Simulation summary

DFT-r2SCAN run on intermetallic Y2Cu3Ga4Al in P-4m2 finished: shear modulus = 53.0 GPa, Young's modulus = 135 GPa, Poisson ratio = 0.28, density = 6.52 g/cm³, hydrostatic bulk modulus = 101 GPa, universal anisotropy index = 0.33